Within r2SCAN, SnGe (space group #166) is found to have a net moment of 0.00 μB/formula unit.

Ru3Si (space group #123) was studied in r2SCAN, where its net moment equals 0.00 μB/formula unit.

Within r2SCAN, ScBO3 (space group Cmcm) is found to have a net moment of 0.00 μB/formula unit.

Within PBEsol, MgHf2Ir4Cd (space group #141) is found to have a net moment of 0.00 μB/formula unit.

NiCoMoS4 (space group #59) was studied in r²SCAN+rVV10, where its net moment equals 0.00 μB/formula unit.

Within PBE, FeNiGa (space group P63/mmc) is found to have a net moment of 2.6 μB/formula unit.

titanium sesquioxide (space group #15) was studied in r²SCAN+U, where its net moment equals 0.00 μB/formula unit.

NiCo4 (space group #87) was studied in PBEsol+SOC, where its net moment equals 7.12 μB/formula unit.

Within PBEsol+SOC, MoAu6Zn (space group P4/mmm) (remark: doubtful: a missing or small moment may come from starting with too little spin, or none) is found to have a net moment of 0.00 μB/formula unit.

Within r²SCAN+rVV10, TlAgCd2S4 (space group #17) is found to have a net moment of 0.00 μB/formula unit.

MnCoNi6 (space group #123) was studied in r2SCAN, where its net moment equals 10.17 μB/formula unit.

Within r2SCAN, Nd2Co2SiC (space group #71) (remark: 4f moments left out) is found to have a net moment of 0.00 μB/formula unit.

Hf4TaOs5 (space group #123) was studied in r2SCAN, where its net moment equals 0.00 μB/formula unit.

SnGeF6 (space group #149) was studied in r²SCAN+rVV10, where its net moment equals 0.00 μB/formula unit.

Sr2PdO3 (space group #25) was studied in r²SCAN+rVV10, where its net moment equals 0.00 μB/formula unit.

CoPd2Te2 (space group #72) was studied in r²SCAN+rVV10, where its net moment equals 0.00 μB/formula unit.